As measured, unstrained CdTe (F-43m) has a band gap of 1.56 eV (bulk). WC predicts that zinc blende cadmium telluride (under biaxial strain of +0.5% in the (001) plane) has a computed energy gap of 0.58 eV. r2SCAN predicts that monoclinic HfMgCu2Se4 [Pm] has a ρ_calc of 6.41 g/cm³, a decomposition energy (negative if stable) of 63 meV atom⁻¹ and an atomization energy per atom of 4.19 eV/atom.